DFT results

| Compound | Symmetry | Method | Highest NQR line (O) [MHz] |
|---|---|---|---|
| cubic At1 K2 La1 O6 | Fm-3m | r2SCAN | 2.62 |
| quadruple perovskite CaCu3Mn4O12 | - | r2SCAN+U | 1.66 |